Calculated properties

1. ordered Sn₀.₁₂₅Ge₀.₁₂₅Si₀.₇₅ in Cm: PBEsol cell volume V (16 atoms) 349.3 Å³
2. BiTe2Cl4 in P-1: HSE06+D3 cell volume V (Z = 2) 478.2 Å³
3. ScInTiZnN in Pmmm: PBEsol cell volume V 80.56 Å³, number of formula units Z 1, volume per atom 16.11 Å³
4. Au3Cu7 in C2/m: r2SCAN cell volume V 267.3 Å³, number of atoms in the cell 20, volume per atom 13.36 Å³